DFT results

| formula | space group | system | theory | remark | result |
|---|---|---|---|---|---|
| Ag3 Ca2 Sc1 | P4/mmm, No. 123 | - | WC | - | atomic volume 22.4 Å3/atom |
| Mg2 Pd9 Ta1 | P4/mmm, No. 123 | - | r2SCAN | - | EFG tensor eigenvalue V$_{zz}$ for Mg 0.24 ×10²¹ V/m²; η$_{Q}$(Mg) 0.00; Mg NQCC (absolute value) 1.14 MHz; highest Mg NQR frequency 0.341 MHz |
| CaGeO$_{3}$ wollastonite | P-1, No. 2 | - | r2SCAN | - | m*$_{DOS}$ (electrons) 0.46 m0; electron effective density of states (Nc) at 300 K 7.9e+18 per cm³; CB1–CB2 separation 1.48 eV; m$_{h}$* 12 m0; density-of-states mass m$_{d}$* for holes 9.4 m0; effective density of states in the valence band at 300 K 7.2e+20 per cm³ |
| Bi1 In3 S6 | P2$_{1}$/m, No. 11 | electrons | r²SCAN + spin-orbit coupling | - | 900 K Seebeck coefficient when doped to 1e+18 carriers per cubic centimeter -662 μV K⁻¹; 900 K Seebeck coefficient when doped to 1e+19 carriers per cubic centimeter -464 μV K⁻¹; 900 K Seebeck coefficient when doped to 1e+20 carriers per cubic centimeter -267 μV K⁻¹; 900 K Seebeck coefficient when doped to 1e+21 carriers per cubic centimeter -88 μV K⁻¹ |
| Ag2 Cu1 Ni1 | P4/mmm, No. 123 | - | HSE06 | - | D(E) averaged from about 0.2 eV below to about 0.2 eV above E$_{F}$ 0.343 states/eV per atom; average v$_{F}$ 8.094 10⁵ m/s |
| Br1 Cs1 O3 | R3m, No. 160 | - | r2SCAN | - | ΔE$_{hull}$ 135 meV atom⁻¹; cohesive energy of the solid 2.80 eV per atom; ρ$_{calc}$ 4.30 g/cc |
| Cr1 Rh1 Se4 | C2/m, No. 12 | - | HSE06 | - | calculated band gap E$_{g}$ 0.00 eV |
| Lu3Ru | Pnma | - | r2SCAN | metallic, and in good metals electrons carry most of the heat | K/G 2.09; longitudinal wave speed c$_{L}$ 3.35 km/s; S-wave velocity V$_{S}$ 1.81 km/s; mean sound speed 2.02 km/s; Θ$_{D}$ 208 K; minimal lattice thermal conductivity (k$_{min}$) 0.46 W m⁻¹ K⁻¹ |